Calculations on BiAlTeO6 in P312, no. 149 with r2SCAN+rVV10 with the gap of HSE06, with independent particles yield an extinction coefficient κ of the film at a wavelength of 633 nm of 0.00 and a 633 nm refractive index (RI) of the film of 2.11.